First-principles data

SevenNet-l3i5 (machine-learned potential) gives Pb2ZrSnO6 [P4/mmm] a unit cell volume of 144.6 Å³ and a number of atoms in the cell of 10. GGA-PBE gives MnFe3B4 [Pm] a unit cell volume (8 atoms) of 64.40 Å³ and a volume per atom of 8.050 Å³. r2SCAN meta-GGA predicts that LaAgSi [I4_1md] has a unit cell volume of 286.1 Å³ and a number of atoms in the cell of 12. WC predicts that AgLiCu2Te2 [P-3m1] has a unit cell volume (6 atoms) of 113.9 Å³. r2SCAN meta-GGA gives 4H-silicon carbide a unit cell volume (8 atoms) of 82.56 Å³. SCAN gives full-Heusler TiRu2Ga a unit cell volume of 221.1 Å³ and a number of formula units Z of 4. r2SCANh predicts that Ir5Ta9O30 [C2] has a unit cell volume of 999.7 Å³ and a number of formula units Z of 2. PET-OMat-S (machine-learned potential) predicts that Pb3SnSe4 [Cmmm] has a unit cell volume of 471.7 Å³ and a number of formula units Z of 2. PET-OMat-S (machine-learned potential) gives K2TlScBr6 [Fm-3m] a unit cell volume of 1582 Å³ and a number of atoms in the cell of 40. TM gives Ag6BiSbO8 [R3] a unit cell volume (hexagonal axes, 48 atoms) of 680.8 Å³. HSE06+D3 gives wurtzite-stannite Ag2HgSnS4 a unit cell volume (16 atoms) of 380.3 Å³. r2SCAN meta-GGA predicts that Sr3RuSb3 [P6_3/mcm] has a unit cell volume of 466.1 Å³, a number of formula units Z of 2 and a volume per atom of 33.29 Å³. GGA-PBEsol predicts that CsNaI2O6 [Pm] has a unit cell volume of 182.5 Å³, a number of formula units Z of 1 and a volume per atom of 18.25 Å³. r2SCAN+D3(BJ) gives ordered AlP0.5Sb0.5 [P-4m2] a unit cell volume (4 atoms) of 97.30 Å³. GGA-PBE gives AlB2-type VB2 [P6/mmm] a unit cell volume of 23.55 Å³ and a number of formula units Z of 1. r2SCAN+rVV10 predicts that C8H12BrNO3 [P1] has a unit cell volume of 465.0 Å³, a number of formula units Z of 2 and a volume per atom of 9.300 Å³. r2SCAN meta-GGA gives Co4Ge [R-3m] a unit cell volume (hexagonal axes) of 169.8 Å³, a number of formula units Z of 3 and a volume per atom of 11.32 Å³. r2SCAN meta-GGA predicts that NaCuHfSe3 [Pnma] has a unit cell volume of 522.0 Å³ and a number of formula units Z of 4. r2SCAN meta-GGA gives Ag5Sn3 [Cmcm] a unit cell volume of 665.3 Å³, a number of atoms in the cell of 32 and a volume per atom of 20.79 Å³. GGA-PBEsol gives Li3TaSe4 [P-43m] a unit cell volume (8 atoms) of 239.5 Å³. r2SCAN meta-GGA gives MgAgI3 [R-3] a unit cell volume (hexagonal axes) of 1050 Å³ and a number of atoms in the cell of 30. r2SCAN meta-GGA gives Ni5Al6O14 [P-1] a unit cell volume of 462.5 Å³, a number of atoms in the cell of 50 and a volume per atom of 9.250 Å³. SevenNet-l3i5 (machine-learned potential) predicts that PbSiC2 [P3m1] has a unit cell volume (Z = 2) of 113.9 Å³. DFT-LDA predicts that ordered ZnSe0.4Te0.6 [R3m] has a unit cell volume (hexagonal axes) of 743.9 Å³ and a number of atoms in the cell of 30.